Computed values

When K3GdV2O8 [No. 11] is calculated with r2SCAN meta-GGA, the volume of the conventional unit cell is 434.0 Å³ and the number of atoms in the cell is 28.